Calculated properties

r²SCAN+rVV10 gives the (10-2) facet of C4H6CdClN3O3S in P-1 (terminated by H (out of O2H) over 2 O (out of O2H) and C, from the bulk band edges) a surface electron affinity of 2.37 eV.
HSE06 hybrid DFT predicts that a sheet of SnMoS4 has an electron affinity of 5.80 eV.
r2SCAN meta-GGA predicts that the (010) surface of Cu2CdSiSeS3 in Cm (ending in Cu over S, from the bulk band edges) has a surface electron affinity of 4.36 eV.
DFT (PBEsol) predicts that the (100) facet of Ag2CdSiS4 in I-42m (13.8 Å film) has a surface electron affinity of 5.23 eV.
r2SCAN meta-GGA gives the (110) surface of Pb3SnSe3Te in P4mm (9.4 Å film) a surface electron affinity of 3.71 eV.
HSE06 hybrid DFT predicts that the (101) facet of Ag2InGaTe4 in I-4 (terminated by Ag over Te, from the bulk band edges) has a surface electron affinity of 4.23 eV.
HSE06 hybrid DFT gives the (101) facet of dilithium cuprate in Immm (terminated by a half-occupied layer of Cu over Li, from the bulk band edges) a surface electron affinity of 2.54 eV.
HSE06 hybrid DFT predicts that the (001) facet of C13H14Cl2N2Zn in P21/m (terminated by 2 H over 2 H and H2Cl, from the bulk band edges) has a surface electron affinity of 2.19 eV.